First-principles data

orthorhombic Zr3ZnN (Cmcm), (010) surface plane by r2SCAN+rVV10 => WF 4.00 eV
P63/mmc Mg(10-10) on P21/m MoTe2(001) by r2SCAN+rVV10 => work of separation per unit area 0.639 J/m², minimum distance across the interface d_min 2.79 angstrom, CPD -1.13 eV
tetragonal Hf2Ag (I4/mmm) by r2SCAN => 1D u_rms(Hf) at 0 K 0.030 angstrom, 1D u_rms(Ag) at 0 K 0.042 angstrom
HfZr2Ti3Nb3Pd3 (Cmm2) by r2SCAN+rVV10 => ΔEf -0.33 eV per atom
hexagonal SrCaNi4Si2 (P-6m2) by r2SCAN => dNN(Ni–Si) 2.33 angstrom, dNN(Ca–Ni) 2.83 angstrom, dNN(Sr–Ni) 3.00 angstrom
Y2CrSbO7 (Imma) by r2SCAN+U => slope of Eg versus pressure 15.0 meV/GPa, theoretical band gap volume deformation potential -2.89 eV, theoretical volume deformation potential of the minimum direct band gap -3.14 eV, logarithmic derivative of the magnetic moment with respect to volume 0.16, bulk modulus of elasticity 193 GPa
monoclinic gallium sesquisulfide (Cm) by r2SCAN+rVV10 => me* (DOS) 0.39 m_0, effective conduction band density of states (300 K) 6.2e+18 cm^-3, gap to the next-higher conduction band 0.22 eV, hole mass 1.2 m_0, valence-band density-of-states effective mass 3.9 m_0, Nv at 300 K 2e+20 cm^-3
monoclinic MgAl2B28 (Cm) by r2SCAN => slope of Eg versus pressure -6.4 meV/GPa, theoretical band gap volume deformation potential 1.20 eV, theoretical volume deformation potential of the minimum direct band gap 1.56 eV, bulk modulus of elasticity 187 GPa
rhombohedral Ba6Sc2W3O18 (R-3m), positive charge carriers (holes) by r2SCAN with spin–orbit coupling => Seebeck coefficient S at T = 900 K and doping concentration 1e+18 cm⁻³ 864 uV/K, Seebeck coefficient S at T = 900 K and doping concentration 1e+19 cm⁻³ 666 uV/K, Seebeck coefficient S at T = 900 K and doping concentration 1e+20 cm⁻³ 467 uV/K, Seebeck coefficient S at T = 900 K and doping concentration 1e+21 cm⁻³ 268 uV/K
MoSi2-type OsAl2(001) with a hexagonal CuScO2(10-10) overlayer by r2SCAN+rVV10 => work of separation per unit area 2.03 J/m², minimum distance across the interface d_min 1.80 angstrom, interface dipole Δ 0.56 eV
cubic Cs2LiYI6 (Fm-3m) by HSE06 => theoretical largest spacing between adjacent energy levels near the Fermi level 4.054 eV, theoretical HOMO-LUMO gap 4.054 eV
Si0.9375Sn0.0625/Si0.125Ge0.875 on Si0.5Ge0.5(001) by HSE06 with spin–orbit coupling => CBO (second layer − the first layer) 0.506 eV, VBO (first layer − the second layer) -0.588 eV, theoretical bandgap of the first layer 0.859 eV, theoretical bandgap of the second layer 0.777 eV
rhombohedral FrSr2AtO6 (R3) by r2SCAN => VB1–VB2 splitting 0.01 eV
monoclinic Sc2Se2S (C2/m), selenium interstitial by HSE06 => charge-state transition level (2+/+) referenced to the VBM 0.10 eV, charge-state transition level (2+/+) under the CBM 1.43 eV, charge-state transition level (+/0) referenced to the VBM 0.11 eV, charge-state transition level (+/0) under the CBM 1.42 eV
tetragonal zinc aluminum telluride (P-42m) by r2SCAN+rVV10 and r2SCAN (remark: signs depend on the cell's orientation) => d14 2.2 pC/N, d36 2.0 pC/N
tetragonal CaZn4Sn3 (P4/mmm) by r2SCAN => color coordinate L* 81, a* -1, CIE 1976 b* coordinate -5, CIELAB chroma 5